Simulation summary

r2SCAN run on PtGaSi [P4/nmm, tetragonal] finished: cell volume (Z = 2) = 99.78 Å³
rigid-ion Morse (force field) run on MgZn4O5 [I-4m2] finished: volume of the unit cell = 234.9 Å³, number of formula units Z = 2
r2SCAN run on K₂NaIrF₆ [Fm3̄m, cubic] finished: unit cell volume (Z = 4) = 588.2 Å³
r²SCAN+rVV10 run on PbHgS2 [Pmc21] finished: cell volume V (8 atoms) = 231.2 Å³
PET-OMat-S (machine-learned potential) run on Au2AgSn2 [P3m1] finished: unit cell volume = 115.9 Å³, number of atoms in the cell = 5, volume per atom = 23.18 Å³
LDA run on Ti₄GaSn [C2/m, monoclinic] finished: cell volume (12 atoms) = 195.6 Å³
r²SCAN+D3(BJ) run on PtTa₂Te₆ [C2/m, monoclinic] finished: volume of the unit cell (Z = 2) = 477.9 Å³, volume per atom = 26.55 Å³
PBE run on Na₂FCl [R3̄m, rhombohedral] finished: volume of the unit cell (hexagonal axes) = 217.0 Å³, number of atoms in the cell = 12
r²SCAN+rVV10 run on K₃Er₄Cu₅Te₁₀ [Pmn2₁, orthorhombic] finished: unit cell volume (44 atoms) = 1228 Å³, volume per atom = 27.91 Å³
r2SCAN run on Ag₂CdGeS₂Se₂ [Fmm2, orthorhombic] finished: unit cell volume (Z = 4) = 789.2 Å³
PET-MAD-S 1.6 (machine-learned potential) run on Ti₄VN₅ [Immm, orthorhombic] finished: cell volume V (20 atoms) = 187.1 Å³, volume per atom = 9.354 Å³
LDA run on SiGe₃ [P3m1, trigonal] finished: unit cell volume = 169.4 Å³, number of formula units Z = 2